Calculated properties

PBEsol run on intermetallic TiTaZn4 in P4/mmm finished: unit cell volume (6 atoms) = 87.60 Å³
MS0 run on Hf2N2Se in P6_3/mmc finished: cell volume (Z = 2) = 147.4 Å³
SevenNet-0 (machine-learned potential) run on intermetallic Ni2MnIn in Pm-3m finished: unit cell volume = 224.5 Å³, number of atoms in the cell = 16
r2SCAN run on intermetallic Sr2Ag7In in P-4m2 finished: cell volume = 236.8 Å³, number of formula units Z = 1
MEAM (force field) run on intermetallic VNi5 in Cmmm (remark: doubtful: it relaxed to a cell whose proportions differ from the given one's by over 8%) finished: unit cell volume (Z = 2) = 139.8 Å³, volume per atom = 11.65 Å³
revPBE+D3 run on cubic strontium chloride finished: conventional cell volume = 353.0 Å³, number of atoms in the cell = 12
r2SCAN run on MgInAlSiS6 in P3_1 finished: volume of the unit cell = 685.5 Å³, number of formula units Z = 3, volume per atom = 22.85 Å³
r2SCAN run on CaNi9Rh3Ge2As5 in Pm finished: unit cell volume = 283.4 Å³, number of atoms in the cell = 20